## CuAgZnSiTe4 (space group I-4)
PET-OMat-S (machine-learned potential) results
unit cell volume (Z = 2): 463.9 Å³
volume per atom: 29.00 Å³

## Hf9Mn4P (space group P63/mmc)
GGA-PBE results
unit cell volume: 507.6 Å³
number of atoms in the cell: 28

## Ti3AsN (space group #63)
r²SCAN results
unit cell volume (20 atoms): 265.0 Å³

## TiRu2Al (space group #123)
GGA-PBEsol results
unit cell volume (Z = 1): 54.64 Å³